Calculated properties

When Rb2TlTeS (P21/m) is calculated with r2SCAN+rVV10, the Vzz(Tl) is -34.0 ×10²¹ V/m², the ηQ(Tl) is 0.75, the Vzz(Te) is 44.1 ×10²¹ V/m², the ηQ(Te) is 0.49, the Vzz(S) is 11.2 ×10²¹ V/m² and the ηQ(S) is 0.01.